Calculated properties

| Crystal | Space group | Case | Theory | Remark | a-axis lattice thermal conductivity [W/(m K)] | Lattice thermal conductivity along the b axis [W/(m K)] | c-axis lattice thermal conductivity [W/(m K)] |
|---|---|---|---|---|---|---|---|
| Mn3Hg2O8 | C2/m, #12 | at 600 K | r2SCAN+U | - | 2.4 | 2.7 | 3.8 |
| BaUTe4 | C2/m | at 600 K | r2SCAN+rVV10 | metallic, and in good metals electrons carry most of the heat; the lattice part leaves out scattering by electrons, so may be too high | 0.48 | 0.86 | 0.51 |